DFT (r2SCAN) run on Ga8Pt2Ni3 (Cmmm) finished: volume per atom = 15 A^3/atom
DFT (r2SCAN) run on Cu3PdBa2Ge4 (P-4m2) finished: single-crystal elastic constant C11 = 121 GPa, single-crystal elastic constant C12 = 33.1 GPa, single-crystal elastic constant C13 = 46.3 GPa, single-crystal elastic constant C33 = 74.9 GPa, single-crystal elastic constant C66 = 25.0 GPa
PET-OMAD-S (machine-learned potential) run on Sc2CuPd (Fm-3m) finished: longitudinal sound velocity vl (polycrystalline) = 4.981 km/s, vt (polycrystal) = 2.524 km/s, Debye temperature from elastic constants = 327.5 K
r²SCAN+rVV10 run on amorphous C89Si11 at 3.115 g/cm³ (remark: a learned potential made the glass) finished: hydrostatic pressure = 5.8 GPa